crystal, symmetry, theory, remark, electro-optical coefficient r52 [pm/V], electro-optical coefficient r41 [pm/V], electro-optical coefficient r63 [pm/V], electro-optical coefficient r32 [pm/V], electro-optical coefficient r12 [pm/V], electro-optical coefficient r61 [pm/V]
GeAsP, P21, r2SCAN and r2SCAN+rVV10, signs depend on the cell's orientation, 1.78, 1.74, 1.08, -0.94, -0.83, -0.49